Calculated properties

When a (10-10)-oriented LiCl surface (P63mc) is calculated with r2SCAN meta-GGA, the surface ionization energy is 7.81 eV.

When a (11-1)-oriented Cu2ZnSiTe3S surface (Cm) (terminated by Cu over Te, from the bulk band edges) is calculated with r2SCAN meta-GGA, the surface ionization energy is 5.06 eV.

We ran r2SCAN meta-GGA on the (001) surface of Ag2MgGeS4 (P-42m) and found that its surface ionization energy is 5.22 eV.

We ran HSE06 hybrid DFT on a (100)-oriented Pb3CdS4 surface (Imm2) (slab thickness = 4.1 Å) and found that its surface ionization energy is 5.50 eV.

When a (001)-oriented Sr3Al2P4 surface (C2/c) (terminated by a half-occupied layer of Sr over AlP, from the bulk band edges) is calculated with r2SCAN meta-GGA, the surface ionization energy is 3.67 eV.

We ran r2SCAN meta-GGA on a (010)-oriented Cu2ZnGeSe2S2 surface (Fmm2) (terminated by Cu2Se2 over ZnGeS2, from the bulk band edges) and found that its surface ionization energy is 5.43 eV.

When a (11-20)-oriented CdZn2Se2Te surface (P3m1) (slab thickness = 8.4 Å) is calculated with DFT (PBEsol), the surface ionization energy is 5.54 eV.

When a (10-10)-oriented RbFeMo2O8 surface (P-3) (slab thickness = 4.9 Å) is calculated with r2SCAN meta-GGA (remark: not the ground state; doubtful), the surface ionization energy is 6.60 eV.

We ran DFT (PBEsol) on the (100) surface of KNaNbOF5 (P4/nmm) (8.9 Å film) and found that its surface ionization energy is 7.93 eV.

When a (010)-oriented SrZr(PO4)2 surface (P-1) (terminated by Sr over O, from the bulk band edges) is calculated with HSE06 hybrid DFT, the surface ionization energy is 6.24 eV.

We ran r2SCAN meta-GGA on a (01-1)-oriented Y3AgO6 surface (P-1) (terminated by a half-occupied layer of AgO2 over Y, from the bulk band edges) and found that its surface ionization energy is 6.04 eV.

We ran r2SCAN meta-GGA on the (001) surface of Ag5Hg4P8Cl5 (C2/m) (ending in half a plane of Ag over 2 Cl, from the bulk band edges) and found that its surface ionization energy is 6.29 eV.